Simulation summary

r²SCAN+rVV10 predicts that Cs$_2$PuO$_2$Br$_4$ (space group C2/m) has a mean electron effective mass of 10.00 electron masses.

LDA gives Y$_3$GaO$_6$ (space group Cmc2$_1$) a mean electron effective mass of 0.46 electron masses.